r2SCAN meta-GGA gives PdHf5Sb3 in P63/mcm, hexagonal an E above hull of 10 meV/atom, an energy of cohesion of 5.45 eV atom⁻¹, a density of states at the Fermi level of 0.58 per eV per atom, a bare Sommerfeld coefficient of 12.33 mJ/(mol K²), a density of 12.27 g/cm^3 and an E_form (SOC) of -0.611 eV atom⁻¹.

r2SCAN+rVV10 predicts that La2YMgTe5 in Cmc21 has an E above hull of 38 meV/atom, an energy of cohesion of 4.61 eV atom⁻¹, a density of states at the Fermi level of 0.32 per eV per atom, a bare Sommerfeld coefficient of 6.75 mJ/(mol K²), a density of 6.02 g/cm^3 and an E_form (SOC) of -1.590 eV atom⁻¹.

r2SCAN meta-GGA predicts that Y4SiSeS2 in P2/m has an E above hull of 21 meV/atom, an energy of cohesion of 5.62 eV atom⁻¹, a density of states at the Fermi level of 0.32 per eV per atom, a bare Sommerfeld coefficient of 6.00 mJ/(mol K²) and a density of 4.77 g/cm^3.

r2SCAN meta-GGA gives Sc2AuAl3 in R-3m an E above hull of 19 meV/atom, an energy of cohesion of 4.37 eV atom⁻¹, a density of states at the Fermi level of 0.61 per eV per atom, a bare Sommerfeld coefficient of 8.64 mJ/(mol K²), a density of 5.70 g/cm^3 and an E_form (SOC) of -0.675 eV atom⁻¹.

r2SCAN meta-GGA gives Cu3InCr8S16 in R3m an E above hull of 5 meV/atom, an energy of cohesion of 4.12 eV atom⁻¹, a density of states at the Fermi level of 0.29 per eV per atom, a bare Sommerfeld coefficient of 19.0 mJ/(mol K²) and a density of 4.14 g/cm^3.

r2SCAN meta-GGA predicts that LaZr in Pbcm has an E above hull of 107 meV/atom, an energy of cohesion of 4.70 eV atom⁻¹, a density of states at the Fermi level of 1.21 per eV per atom, a bare Sommerfeld coefficient of 5.68 mJ/(mol K²) and a density of 6.20 g/cm^3.

r2SCAN meta-GGA predicts that Ni2MnLa2 in Immm, orthorhombic has an E above hull of 54 meV/atom, an energy of cohesion of 4.27 eV atom⁻¹, a density of states at the Fermi level of 0.77 per eV per atom, a bare Sommerfeld coefficient of 9.10 mJ/(mol K²) and a density of 7.17 g/cm^3.

r2SCAN meta-GGA predicts that Mg2Y3Ca in P4/mmm, tetragonal has an E above hull of 52 meV/atom, an energy of cohesion of 3.00 eV atom⁻¹, a density of states at the Fermi level of 1.08 per eV per atom, a bare Sommerfeld coefficient of 15.30 mJ/(mol K²) and a density of 3.17 g/cm^3.